Simulation summary

Crystal; Space group; Functional; Formation energy [eV per atom]
IrNaO6Sr3; R-3c, no. 167; DFT (r2SCAN); -2.3
Fe2Pd9Ta; P4/mmm, no. 123; DFT (r2SCAN); -0.3